Calculations on Na$_{3}$InCl$_{6}$ [R$\bar{3}$, no. 148] with TASK yield an effective mass of electrons of 1.55 m₀. With r2SCAN+rVV10, we obtain for BaSrNCl [R$\bar{3}$m, no. 166] an effective mass of electrons of 0.57 m₀. With r²SCAN, we obtain for BiPTe2S4 [P1] an effective mass of electrons of 1.15 m₀. With r2SCAN+rVV10, we obtain for C$_{10}$H$_{11}$BrN$_{3}$O$_{3}$Re [P$\bar{1}$, no. 2] an effective mass of electrons of 5.50 m₀. With r2SCAN+rVV10, we obtain for SrPbCl$_{4}$ [I4$_{1}$/amd, no. 141] an effective mass of electrons of 0.94 m₀. With PBEsol, we obtain for SrGeP$_{2}$ [I$\bar{4}$2d, no. 122] an effective mass of electrons of 0.37 m₀. Calculations on TbOCl [P4/nmm] with r²SCAN yield an effective mass of electrons of 0.51 m₀. Calculations on LaRhZn$_{4}$ [F$\bar{4}$3m, no. 216] with r²SCAN yield an effective mass of electrons of 0.41 m₀. With HISS, we obtain for Mg$_{4}$GeSe$_{5}$ [I4/m, no. 87] an effective mass of electrons of 0.15 m₀. Calculations on SrSnSb2O8 [C2/m] with r2SCAN-L yield an effective mass of electrons of 0.40 m₀. With rev-vdW-DF2, we obtain for alpha-tin selenide [Pnma, no. 62] (+4.5% shear strain between [100] and [001]) an effective mass of electrons of 0.16 m₀. With rev-vdW-DF2, we obtain for CTe$_{2}$ (carbon ditelluride) [P4$_{2}$/mnm, no. 136] an effective mass of electrons of 0.60 m₀. With r2SCAN+rVV10, we obtain for CsRbVS$_{3}$ [C2/m, no. 12] an effective mass of electrons of 3.50 m₀. Calculations on Ag$_{3}$Bi$_{3}$NpS$_{8}$ [R$\bar{3}$m, no. 166] with r²SCAN yield an effective mass of electrons of 0.59 m₀. Calculations on Sr(HSeO$_{3}$)$_{2}$ (strontium hydrogen selenite) [P$\bar{1}$, no. 2] with r2SCAN+rVV10 yield an effective mass of electrons of 5.00 m₀. With r²SCAN, we obtain for PbMgF$_{4}$ [Cmc2$_{1}$, no. 36] an effective mass of electrons of 0.82 m₀. With r2SCAN+rVV10, we obtain for MgHfCl6 [P-31c] an effective mass of electrons of 7.30 m₀. With r²SCAN, we obtain for TlCu(SeO$_{4}$)(OH) [P2$_{1}$/m, no. 11] an effective mass of electrons of 5.20 m₀. With r²SCAN, we obtain for K2Ca(SeO3)2 [R-3m] an effective mass of electrons of 2.30 m₀. Calculations on ilmenite-type manganese metagermanate with r2SCAN+U yield an effective mass of electrons of 0.33 m₀. Calculations on NaScB$_{14}$ [Imma, no. 74] with r²SCAN yield an effective mass of electrons of 0.37 m₀. Calculations on Li$_{10}$Zn$_{4}$O$_{9}$ [P4$_{2}$/nmc, no. 137] (+1.5% biaxial strain in the (001) plane, other dimensions held) with PBEsol yield an effective mass of electrons of 0.49 m₀. Calculations on GaAlBSb$_{3}$ [C222$_{1}$, no. 20] with PBEsol yield an effective mass of electrons of 0.28 m₀. With r²SCAN, we obtain for KLaSn$_{2}$O$_{6}$ [I$\bar{4}$2m, no. 121] an effective mass of electrons of 0.33 m₀. Calculations on NpSbBr$_{6}$ [C2, no. 5] with r2SCAN+rVV10 yield an effective mass of electrons of 48.00 m₀. With r2SCAN+rVV10, we obtain for BaY$_{2}$Se$_{4}$ [Pnma, no. 62] an effective mass of electrons of 0.51 m₀. Calculations on SrHfTeO$_{6}$ [P312, no. 149] with mTASK yield an effective mass of electrons of 0.77 m₀. With PBEsol, we obtain for Ba$_{2}$SrLu$_{4}$O$_{9}$ [R32, no. 155] (at 10 GPa) an effective mass of electrons of 0.51 m₀. With r²SCAN, we obtain for CaCu2S2 [Pnma] an effective mass of electrons of 0.35 m₀. With r2SCAN+U, we obtain for Ca$_{3}$Mg$_{2}$Fe(CO$_{3}$)$_{6}$ [P$\bar{1}$, no. 2] an effective mass of electrons of 17.00 m₀. Calculations on MnAl$_{6}$Si$_{4}$O$_{19}$ [P2$_{1}$/m, no. 11] with r2SCAN+U yield an effective mass of electrons of 27.00 m₀. With r²SCAN, we obtain for AgAsS2 [C2/c] an effective mass of electrons of 0.37 m₀.